Calculated properties

Zr6MoIn in No. 148
functional: DFT (r2SCAN)
bulk modulus K: 98 GPa

FeZn3 in No. 221
functional: DFT (r2SCAN)
G-modulus: 57.5 GPa
Young's modulus of elasticity: 149 GPa
Poisson coefficient: 0.29
ρ: 8.04 g/cm³
modulus of hydrostatic compression: 120 GPa
universal anisotropic index: 0.79

CsCuS6 in No. 2
functional: r²SCAN+rVV10
hole mass along an axis tilted 8° from [101]: 1.3 mₑ
hole effective mass at 25° from the a* axis: 2.0 mₑ
m_h* (⊥ ac plane): 3.7 mₑ

ScMg2Pt2 in No. 59
functional: DFT (r2SCAN)
calculated E_g: 0.00 eV

FeIF3 in No. 14
functional: r²SCAN+U
valence-band separation E_v1 − E_v2 within the VBM spin channel: 0.22 eV

Ba2ZrVO6 in No. 139
functional: r²SCAN+U
formation energy: -3.28 eV per atom

GaAl3O6 in No. 2, neutral missing Ga atom, gallium-rich environment
functional: DFT (r2SCAN)
total magnetic moment change ΔM: 3 μB

Cs2OsCl6 in I4/mmm
functional: r²SCAN+rVV10
average QTAIM charge of Cs: 0.87 e
average QTAIM charge of Os: 1.52 e
average QTAIM charge of Cl: -0.54 e